When Mg2HgZnTe4 (space group R3m) is calculated with DFT-PBEsol, the cell volume (hexagonal axes) is 774.3 Å³ and the number of atoms in the cell is 24.
When clinopyroxene CaFeGe2O6 is calculated with DFT-PBEsol, the unit cell volume is 473.9 Å³ and the number of atoms in the cell is 40.
We ran DFT-r2SCAN on C1 Ir3 Sc1 (space group Pm-3m) and found that its unit cell volume is 69.35 Å³ and its number of atoms in the cell is 5.
We ran PET-OMat-S (machine-learned potential) on Ag2 B2 S1 Se1 Te2 (space group C2) and found that its unit cell volume is 335.8 Å³ and its number of formula units Z is 2.
When BaMg3Ga2Ge2O10Cl2 (space group P-1) is calculated with DFT-r2SCAN, the cell volume (Z = 1) is 276.6 Å³.
We ran DFT-PBEsol on Au1 In4 (space group I41/a) and found that its unit cell volume is 477.7 Å³ and its number of formula units Z is 4.
When Cu1 F4 Ni1 (space group Cmmm) is calculated with DFT-PBE (remark: doubtful), the volume of the conventional unit cell (Z = 2) is 140.8 Å³ and the volume per atom is 11.73 Å³.
When YScSi3Ge3 (space group C2/m) is calculated with DFT-r2SCAN, the volume of the conventional unit cell is 600.8 Å³ and the number of atoms in the cell is 32.
When Na2Ga2As3 (space group P21/c) is calculated with DFT-r2SCAN, the unit-cell volume (Z = 8) is 1275 Å³.
We ran MACE-MPA-0 (machine-learned potential) on Cd2 S1 Se1 (space group Pmc21) and found that its unit cell volume is 225.8 Å³ and its number of formula units Z is 2.
When C2 Na2 (space group Pa-3) is calculated with DFT-r2SCAN, the volume of the unit cell is 285.3 Å³, the number of formula units Z is 4 and the volume per atom is 17.83 Å³.
When Ca1 K2 Mg1 P2 (space group P-4m2) is calculated with DFT-PBEsol, the conventional cell volume is 163.6 Å³, the number of formula units Z is 1 and the volume per atom is 27.27 Å³.